Calculations on the (10-11) surface of boron subarsenide (B6As) (outermost layer As, subsurface B) with DFT-r2SCAN yield an ESS − EV (filled surface states) of 0.83 eV, an energy separation of unfilled surface states below the conduction-band bottom of 0.63 eV and a mean in-plane tensile surface stress of 3.4 N/m.
With DFT-r2SCAN, we obtain for the (210) surface of MgB4O7 (space group Cmcm) (outermost layer BO (out of B3O6), subsurface BO, B2O5 (out of B3O6) and Mg) an ESS − EV (filled surface states) of 0.30 eV, an energy separation of unfilled surface states below the conduction-band bottom of 1.83 eV and a mean in-plane tensile surface stress of 0.0 N/m.